Computed values

Crystal  observed  Theory  Remark  Result
Fm-3m ThSe(100)/P63/mcm Ti5Si3(10-10) interface  -  r2SCAN+rVV10  -  work of separation 2.46 J/m²; shortest distance across 2.48 Å; contact potential -0.82 eV
Fm-3m Pt(111) on R-3c Ga2O3(0001)  -  r2SCAN+rVV10  this method failed a lab check: work of separation  work of separation 1.58 J/m²
Pmn21 Ag3PS4(100)/Imm2 SrSi6N8(100) interface  -  r2SCAN+rVV10  -  work of separation 0.91 J/m²; shortest distance across 2.11 Å; interface dipole -0.52 eV
P63/mmc Zr(0001)/P6/mmm LaCu2(0001) interface  -  r2SCAN+rVV10  -  work of separation 3.46 J/m²; shortest distance across 2.56 Å; contact potential 0.0527 eV
Cu(001)/Mo2C(111) stack  Cu on Mo2C: work of adhesion 2.5 J/m² (1373 K, liquid metal, nonreactive, contact angle)  r2SCAN+rVV10  -  work of separation 3.38 J/m²; work of adhesion (at most twice the metal's surface energy) 3.38 J/m²; contact angle 47.7 degrees; spacing 1.14 Å
R-3m PdCoO2(0001)/I41/amd ScPO4(110) interface  -  r2SCAN+rVV10  this method failed a lab check: work of separation  work of separation 1.71 J/m²
P63/mmc NbSe2(0001)/P63mc CdS(10-10) interface  -  r2SCAN+rVV10  this method failed a lab check: work of separation  work of separation 0.322 J/m²
P42/mnm TiO2(101)/P21/c SrNb2O6(101) interface  -  r2SCAN+rVV10  -  work of separation 1.29 J/m²; shortest distance across 1.93 Å; interface dipole 0.40 eV
V(110)/AlF3(10−10) stack  -  r2SCAN+rVV10  the interface didn't stay intact; this method failed a lab check: a work of adhesion's change between two substrates  work of separation 1.39 J/m²; work of adhesion (at most twice the metal's surface energy) 1.39 J/m²; contact angle 122 degrees
Mo(110) on Si-ended W5Si3(110) (W5Si3 structure)  -  r2SCAN+rVV10  this method failed its lab check  work of separation 4.26 J/m²; work of adhesion (at most twice the metal's surface energy) 4.26 J/m²; contact angle 75 degrees
P63/mmc BN(0001)/P-3c1 Mg4Nb2O9(0001) interface  -  r2SCAN+rVV10  -  work of separation 0.51 J/m²; shortest distance across 2.50 Å; interface dipole -0.50 eV
P63/mmc Mg(0001)/P42/mnm CoF2(101) interface  -  r2SCAN+rVV10  this method failed a lab check: work of separation  work of separation 1.56 J/m²
Fm-3m Ag(110)/Pnma CaSnO3(100) interface, fit 3  -  r2SCAN+rVV10  this method failed a lab check: work of separation  work of separation 1.14 J/m²
I-42m Zr3GeO8(001) on C2/c BiVO4(010)  -  r2SCAN+rVV10  -  work of separation 2.11 J/m²; shortest distance across 2.21 Å; interface dipole -0.154 eV
P21/c LaTaO4(001)/P-4m2 Si3Ge(112) [diamond structure (110)] interface, fit 2  -  r2SCAN+rVV10  -  work of separation 1.39 J/m²; shortest distance across 1.67 Å; interface dipole -1.47 eV
Fm-3m Ir2P(111)/Fm-3m SrTe(100) interface  -  r2SCAN+rVV10  this method failed a lab check: work of separation  work of separation 1.24 J/m²
Pnnm FeP2(101)/I4/mmm K2HgO2(001) interface  -  r2SCAN+rVV10  -  work of separation 0.38 J/m²; shortest distance across 3.35 Å; interface dipole 1.97 eV
Cmcm Ta3N5(001) on Cmce P(010)  -  r2SCAN+rVV10  -  work of separation 0.61 J/m²; shortest distance across 2.76 Å; interface dipole 0.54 eV
P63/m Nb3Te4(10-10)/R-3m PtTe(0001) interface  -  r2SCAN+rVV10  -  work of separation 0.958 J/m²; shortest distance across 2.75 Å; contact potential -1.17 eV
R-3m Bi(01-12)/Pnma BiF3(100) interface  -  r2SCAN+rVV10  this method failed a lab check: work of separation  work of separation 0.407 J/m²
Im-3m Nb(110)/Pnma SrZrO3(010) interface, fit 2  -  r2SCAN+rVV10  this method failed a lab check: work of separation  work of separation 1.73 J/m²
Fm-3m Li2O(111)/R-3 Te4O9(0001) interface  -  r2SCAN+rVV10  -  work of separation 0.57 J/m²; shortest distance across 2.00 Å; interface dipole -1.15 eV
Pnma SrCaGe(001) on Pn-3m SiC2N4(111)  -  r2SCAN+rVV10  -  work of separation 1.45 J/m²; shortest distance across 2.29 Å; interface dipole -0.61 eV
Os(0001)/TiN(110) stack  -  r2SCAN+rVV10  -  work of separation 4.16 J/m²; work of adhesion (at most twice the metal's surface energy) 4.16 J/m²; contact angle 81.8 degrees; spacing 2.11 Å